Computed values

Task: estimate the DFT (r2SCAN) result for K2BiF8 [C2/m].
Answer: electron density of states mass 20 m_e, effective density of conduction states at 300 K 2.2e+21 per cm³, distance to the next conduction band of its spin 0.01 eV, distance to the conduction bottom of the other spin 0.07 eV, hole density of states mass 21 m_e and effective density of valence states at 300 K 2.4e+21 per cm³

Task: estimate the DFT (r2SCAN) result for LaHgGe [C2/m].
Answer: field gradient Vzz (La) 3.62 ×10²¹ V/m², field gradient's asymmetry (La) 0.47, quadrupole coupling size (La) 18.0 MHz, highest NQR line (La) 3.78 MHz, field gradient Vzz (Ge) -11.6 ×10²¹ V/m² and field gradient's asymmetry (Ge) 0.16

Q: What does DFT (r2SCAN) give for K3NaMgP14 [P1] (no spin)?
A: The density is 1.90 g/cm³ and the cohesive energy is 3.20 eV/atom.

Q: What does hybrid DFT (HSE06) give for Hf2IrNi3 [R-3m] (remark: doubtful: it includes the strain energy of another functional's geometry)?
A: The formation energy is -0.55 eV per atom.

Task: estimate the DFT (r2SCAN) result for TaReSi [Ima2].
Answer: nearest neighbours (Re–Si) 2.42 Å and nearest neighbours (Ta–Si) 2.63 Å

Q: What does DFT (r2SCAN) give for LaY5Al4 [P4/mmm]?
A: The resistivity times mean free path along worst axis is 49.2 ×10⁻¹⁶ Ω m².

Q: What does DFT (r2SCAN) give for α-triphosphorus pentanitride [C2/c] (temperature: 600 K)?
A: The median free path (heat carriers) is 2.9 nm, the median speed (heat carriers) is 4.1 km/s and the median lifetime (heat carriers) is 0.76 ps.

Q: What does r²SCAN with HSE06 band edges give for substitutional praseodymium on the calcium site (Pr_Ca) in Ca2Al2O5 (dicalcium aluminate) [Ima2] (in the growth regime where the defect forms most readily)?
A: The formation energy with Fermi level in mid gap is -0.41 eV.